Calculated properties

Formula; Space group; Theory; Formation enthalpy [eV atom⁻¹]
Sn₆Au₂Co; P2₁/c; r2SCAN meta-GGA; 0.05